Calculated properties

With r2SCAN, we obtain for Cu2HgGeTe2S2 (space group Fmm2) an elastic constant C11 of 88.2 GPa, an elastic constant C12 of 28.2 GPa, an elastic constant C13 of 50.9 GPa, an elastic constant C22 of 108 GPa, an elastic constant C23 of 45.8 GPa and an elastic constant C33 of 77.6 GPa.

Calculations on LaZn4 (space group Cmcm) (+3.6% shear strain between [001] and [100]) with r2SCAN yield an average nearest-neighbor distance of 2.649 Å, a shortest Zn–neighbor distance in the first coordination shell of 2.480 Å and a longest center-to-vertex distance in the Zn coordination polyhedron of 3.018 Å.

Calculations on trigonal Zn2EuSb2 (space group P-3m1, No. 164) with r2SCAN+rVV10 yield a reflectance at a wavelength of 450 nm of 45 %, a reflectance at a wavelength of 550 nm of 44 %, a reflectance at a wavelength of 633 nm of 43 % and a reflectance at a wavelength of 650 nm of 43 %.

With r2SCAN+U, we obtain for orthorhombic PuCrCsO6 (space group Imma, No. 74) a magnetic moment of 0.33 μB per atom.